First-principles data

| Crystal | Symmetry | Theory | Result |
|---|---|---|---|
| cubic TiNb intermetallic | Fd-3m | MS0 | conventional cell volume (Z = 8) 278.8 Å³ |
| Sn2CdBi2 | I4/mmm | DFT (PBEsol) | conventional cell volume (Z = 2) 292.6 Å³ |
| tetragonal MoPt2Ag intermetallic | P4/mmm | SevenNet-l3i5 (machine-learned potential) | conventional cell volume (4 atoms) 65.11 Å³; volume per atom 16.28 Å³ |
| tetragonal lithium silver tantalum selenide LiAg2TaSe4 | I-4 | r2SCAN0 | conventional cell volume (Z = 2) 416.0 Å³ |
| monoclinic Rh2Cu5 intermetallic | C2/c | PET-OMat-S (machine-learned potential) | conventional cell volume 352.9 Å³; number of atoms in the cell 28 |
| monoclinic ordered CsAuTe2.5Se0.5 | C2 | DFT (PBEsol) | conventional cell volume 706.8 Å³; number of atoms in the cell 20; volume per atom 35.34 Å³ |
| tetragonal La2ZrAu3Al4 intermetallic | P-4m2 | DFT (r2SCAN) | conventional cell volume (10 atoms) 216.5 Å³ |
| rhombohedral NiAgCu3 intermetallic | R3m | MACE-MPA-0 (machine-learned potential) | conventional cell volume (hexagonal axes, Z = 3) 197.0 Å³ |